Calculated properties

SSe$_2$Zn$_3$ in Cc, Zn-site Ga (Ga$_{Zn}$) by a hydrogen-like model (on r2SCAN's band mass) (remark: a hydrogen-like estimate) -> HSE06 donor ionization energy 0.03 eV, distance of the deepest charge transition level from the closer band edge, calculated with HSE06 0.03 eV
SSe$_6$ in C2, interstitial H (H$_{i}$) by the study of a defect in HSE06 (with r2SCAN+rVV10's lattice and size correction) -> HSE06 donor ionization energy 1.11 eV, defect acceptor charge transition level (CTL) relative to E$_V$ from the HSE06 hybrid functional 0.80 eV, distance of the deepest charge transition level from the closer band edge, calculated with HSE06 0.80 eV, HSE06 defect formation energy of interstitial hydrogen in the +1 charge state (Fermi level at the VBM, H$_2$ gas reservoir) 0.91 eV
In$_2$P$_4$SnZn in I-42m, Zn-site Sb (Sb$_{Zn}$) by the study of a defect in HSE06 (with r2SCAN's lattice and size correction) -> HSE06 donor ionization energy 0.03 eV, distance of the deepest charge transition level from the closer band edge, calculated with HSE06 0.66 eV
BiInS$_3$ in P2$_1$/m, Bi-site Nb (Nb$_{Bi}$) by the study of a defect in HSE06 (with r2SCAN+rVV10's lattice and size correction) -> HSE06 donor ionization energy 0.61 eV, defect acceptor charge transition level (CTL) relative to E$_V$ from the HSE06 hybrid functional 1.82 eV, distance of the deepest charge transition level from the closer band edge, calculated with HSE06 0.85 eV
InOCl in R3m, F on O's site by a hydrogen-like model (on r2SCAN+rVV10's band mass) (remark: a hydrogen-like estimate) -> HSE06 donor ionization energy 0.05 eV, distance of the deepest charge transition level from the closer band edge, calculated with HSE06 0.05 eV
pyrochlore cadmium pyrotantalate, Ta-site Mo (Mo$_{Ta}$) by the study of a defect in HSE06 (with r2SCAN's lattice and size correction) -> HSE06 donor ionization energy 0.71 eV, defect acceptor charge transition level (CTL) relative to E$_V$ from the HSE06 hybrid functional 3.35 eV, distance of the deepest charge transition level from the closer band edge, calculated with HSE06 0.71 eV
ordered In$_{0.5}$Ga$_{0.5}$N in I-42d, N-site Te (Te$_{N}$) by a hydrogen-like model (on r2SCAN's band mass) (remark: a hydrogen-like estimate) -> HSE06 donor ionization energy 0.01 eV, distance of the deepest charge transition level from the closer band edge, calculated with HSE06 0.01 eV